Calculated properties

At the r2SCAN level, VHf3S4Te4 (space group P3m1) (+3.6% shear strain between [11-20] and [0001]) shows a net moment of 0.10 μB per atom.
At the HSE06+SOC level, an Al0.4375Ga0.5625P0.8125Sb0.1875/GaP0.625As0.375 heterostructure, strained to GaP0.625As0.375 (001) shows an electron barrier from the first layer into the second of 0.371 eV, a hole barrier from the first layer into the second of 0.0570 eV, a theoretical first layer's gap of 1.61 eV and a theoretical second layer's gap of 2.04 eV.
According to rSCAN, ScCuSi (space group P63/mmc) has a density of states within about 0.2 eV of the Fermi level of 0.388 states/eV per atom.
At the HSE06+SOC level, SnHgCu$_2$Te$_3$Se (space group Cm, no. 8) shows a undoped Seebeck coefficient (300 K) of -145 μV/K, a undoped Seebeck coefficient (600 K) of -113 μV/K and a undoped Seebeck coefficient (900 K) of -95 μV/K.
According to r2SCAN, RuMo$_4$Nb$_5$ (space group P4/mmm, no. 123) has a unscreened plasma energy of free electrons of 5.91 eV, a least unscreened plasma energy over polarisations of 4.80 eV, a lowest plasmon of 11.11 eV, a plasmonic quality −ε1/ε2 at 633 nm of 0.25, a sunlight absorbed by an opaque piece of 33 % and a daylight through a 10 nm film of 17 %.
According to r²SCAN+rVV10, cubic Ni$_3$Ge(100) grown on C15 ZrW$_2$(100) has a work of separation of 5.75 J/m², a shortest distance across of 2.37 Å and a contact potential of 1.05 eV.
According to r2SCAN, the 119Sn Mössbauer spectrum of SnGaAg$_4$ (space group Imma, no. 74) has an isomer shift against CaSnO3 or SnO2 (Sn) of 2.43 mm/s, a quadrupole splitting (Sn) of -0.90 mm/s, a field gradient Vzz (Sn) of 9.77 ×10²¹ V/m² and a field gradient's asymmetry (Sn) of 0.86.
At the r2SCAN level, Zn$_8$MgCa$_3$ (space group R3m, no. 160) shows a shear modulus of 30.6 GPa, a Young's modulus of 77.9 GPa, a Poisson ratio of 0.27, a density of 4.93 g/cm³, a hydrostatic bulk modulus of 56.9 GPa and a universal anisotropy index of 0.54.
At the r2SCAN level, Au$_{15}$Pd$_2$Sr$_2$ (space group R$\bar{3}$m, no. 166) shows a plasma frequency of 5.26 eV, a rms Fermi velocity of 8.59 ×10⁵ m/s, a resistivity times mean free path of 15.9 ×10⁻¹⁶ Ω m², a lowest plasma frequency of 4.78 eV, a highest plasma frequency of 6.10 eV and a resistivity times mean free path along best axis of 12.0 ×10⁻¹⁶ Ω m².
At the r²SCAN with HSE06 band edges level, potassium at the barium position in ScBa$_2$O$_3$F (space group I4mm, no. 107) (Wyckoff site 2a, (x, y, z) = (0, 0, 0), atomic chemical potentials minimizing the defect formation energy) (remark: further charges may be stable) shows a formation energy with Fermi level at valence band top (charge 0) of 1.27 eV and a formation energy with Fermi level at valence band top (charge -1) of 1.94 eV.
According to r2SCAN, Ti6N5 (space group C2/m) has a states at the Fermi level of 0.45 per eV per atom.
At the r²SCAN+rVV10 level, BaLaCu2Sb2 (space group P-3m1) shows an absorption of a small sphere in water (400 to 700 nm) of 15 μm²/μm³ and an absorption of a small sphere in water (700 to 1350 nm) of 1.8 μm²/μm³.
At the linear response in r²SCAN level, Na$_5$C$_4$S$_2$ (space group Cmcm, no. 63) shows an electron-phonon coupling λ of 0.52.
At the r²SCAN+SOC level, RhCu$_2$Ru$_3$Mo$_2$ (space group Amm2, no. 38) shows an energy of formation of 0.04 eV per atom.
According to r2SCAN, TaScB$_3$ (space group Cmcm, no. 63) has a states at the Fermi level of 0.27 per eV per atom.
At the r2SCAN level, ZnPd$_3$La$_3$ (space group Cmcm, no. 63) shows a states at the Fermi level per eV per atom of its element (La 5d) of 1.04, a states at the Fermi level per eV per atom of its element (La 4f) of 0.11, a states at the Fermi level per eV per atom of its element (Pd 4d) of 0.17 and a states at the Fermi level per eV per atom of its element (Zn 3d) of 0.008.